PbFe2I8 (space group C2/m) | r2SCAN+U+rVV10 | Néel transition temperature 39 K | magnetic transition temperature from mean-field theory (MFT) 70 K | Weiss temperature θ$_{W}$ -109 K | bandwidth of spin-wave excitations 8.9 meV | fastest spin-wave speed 4.6 km s⁻¹ | lowest magnon propagation speed 0.99 km s⁻¹
Si$_{16.1}$Ta$_{10.9}$Mg$_{4.3}$Ti$_{1.6}$O$_{67.1}$ glass | r2SCAN meta-GGA (remark: a learned potential made the glass) | formation energy -2.931 eV per atom
barium bismuth sulfide (BaBi$_{2}$S$_{4}$) (space group P$\bar{6}$) | r2SCAN+rVV10 | minimum bismuth–sulfur bond distance d$_{min}$ 2.55 Å | minimum barium–sulfur bond distance d$_{min}$ 3.17 Å
Li2Fe3Si3 (space group P4/nmm) | r2SCAN meta-GGA | density 3.99 g/cc | decomposition energy ΔE$_{d}$ (compound minus competing phases) 148 meV atom⁻¹ | crystal binding energy relative to isolated atoms 4.02 eV per atom | DOS(E$_{F}$) 0.37 per eV per atom
amorphous In68Al20Si6Sn6 oxide | r2SCAN+rVV10 (remark: a learned potential made the glass) | density 5.98 g/cc
MgSnTe2 (space group R-3m), at 0.5 GPa | DFT (PBEsol) | lowest q = 0 optical phonon frequency ν$_{opt}$ (minus sign if imaginary) 50.47 cm⁻¹
CoPd$_{2}$ intermetallic (space group Cmcm) | DFT (PBEsol) (remark: without LO-TO splitting) | highest phonon wavenumber at q = 0 (without LO–TO splitting) 240 cm⁻¹
ordered Cs$_{0.5}$Na$_{0.5}$MgSb (space group P4mm) | PET-OMat-S (machine-learned potential) | lowest q = 0 optical phonon frequency ν$_{opt}$ (minus sign if imaginary) 49.99 cm⁻¹ | κ$_{l}$,avg (300 K) 1.072 W/(m·K) | κ$_{ph}$(300 K) perpendicular to the c axis 1.414 W/(m·K) | phonon thermal conductivity along the c-axis at 300 K 0.388 W/(m·K) | isotropic average of the lattice thermal conductivity tensor at 300 K in the absence of isotopic disorder 1.081 W/(m·K)
Ge1 Se3 Te1 Zr1 (space group Cmc2$_{1}$) | r2SCAN with spin–orbit coupling (remark: The undoped crystal's own electrons and holes change the coefficient by 10 μV/K or more up to 10¹⁸ per cm³ at 600 K and up to 10¹⁹ at 900 K, and the second set's often at heavier doping and lower temperature too. Those values hang on the gap, and on giving electrons and holes the same relaxation time. r2SCAN usually makes a gap too narrow. HSE06 gives these bands a gap of 0.86 eV) | intrinsic thermopower at 300 K 15 μV K⁻¹ | intrinsic thermopower at 600 K 5 μV K⁻¹ | intrinsic thermopower at 900 K 9 μV K⁻¹
pectolite (NaCa$_{2}$Si$_{3}$O$_{8}$(OH)), F$_\text{O}$, site 2i at 0.37 0.71 0.35, in the growth that favours it most | r2SCAN with HSE06 band edges | energy of defect formation with the Fermi level at the gap centre 1.31 eV
YTa2O5N (space group Pc), (010) surface | r2SCAN meta-GGA | γ$_{surf}$ 1.83 J/m^2
ruthenium antimonide (RuSb) (space group Pnma) | r2SCAN meta-GGA (remark: without LO-TO splitting) | highest phonon wavenumber at q = 0 (without LO–TO splitting) 236 cm⁻¹